Calculated properties

Nb1 Si2 Ti2 (P4/mbm, tetragonal); DFT-r2SCAN; energy above the ground-state hull: 21 meV atom⁻¹; cohesive energy per atom: 5.82 eV/atom; density of states at the Fermi energy: 0.45 per eV per atom; bare Sommerfeld coefficient: 5.25 mJ/(mol K²); volumetric mass density: 5.30 g/cc
Mo1 Ru2 W1 (Pmmm, orthorhombic); DFT-PBEsol; lowest optical phonon frequency at Γ (imaginary shown as negative): 95.81 1/cm; average linear thermal expansion coefficient at 300 K: 7.197 ppm/K; thermodynamic Grüneisen parameter γ<sub>th</sub> at 300 K: 2.446; C<sub>p</sub> at 300 K: 99.36 J/(mol K); S_298.15: 139.92 J/(mol K)
amorphous Zn<sub>0.57</sub>In<sub>0.29</sub>Ga<sub>0.14</sub>O<sub>1.215</sub>; r²SCAN+rVV10 (remark: a learned potential made the glass); phonon entropy at 300 K: 2.73 k_B per atom; zero-point energy (ZPE): 59.9 meV atom⁻¹
Cr4N (I41md); DFT-r2SCAN; energy above the ground-state hull: 171 meV atom⁻¹; cohesive energy per atom: 3.92 eV/atom; density of states at the Fermi energy: 0.45 per eV per atom; bare Sommerfeld coefficient: 5.25 mJ/(mol K²); volumetric mass density: 6.09 g/cc
Bi1 La3 O4 Te1 Th1 (P4mm, tetragonal); r²SCAN, harmonic; r2SCAN first phonon gap ω<sub>top</sub>/ω<sub>bottom</sub> (no gap = 1): 1.16; ZPVE (r²SCAN): 38.9 meV atom⁻¹; r2SCAN phonon entropy S<sub>ph</sub>(298 K): 323 J/(mol K)
Mg1 O3 Zr1 (R-3, rhombohedral); DFT-r2SCAN; constant-volume heat capacity (Cv, 50 K): 8.0 J/(mol K); constant-volume heat capacity (Cv, 100 K): 31.5 J/(mol K); constant-volume heat capacity (Cv, 200 K): 73.5 J/(mol K); constant-volume heat capacity (Cv, 298 K): 95.0 J/(mol K); constant-volume heat capacity (Cv, 600 K): 116.0 J/(mol K); constant-volume heat capacity (Cv, 1000 K): 121.5 J/(mol K)
BaYCuTe2Se (Cmcm); r²SCAN+rVV10; constant-volume heat capacity (Cv, 50 K): 72.6 J/(mol K); constant-volume heat capacity (Cv, 100 K): 120.0 J/(mol K); constant-volume heat capacity (Cv, 200 K): 141.0 J/(mol K); constant-volume heat capacity (Cv, 298 K): 145.8 J/(mol K); constant-volume heat capacity (Cv, 600 K): 148.8 J/(mol K); constant-volume heat capacity (Cv, 1000 K): 149.4 J/(mol K)
Al5 Ru1 (P-62m, hexagonal); DFT-r2SCAN; energy above the ground-state hull: 69 meV atom⁻¹; cohesive energy per atom: 4.38 eV/atom; density of states at the Fermi energy: 0.39 per eV per atom; bare Sommerfeld coefficient: 5.52 mJ/(mol K²); volumetric mass density: 4.47 g/cc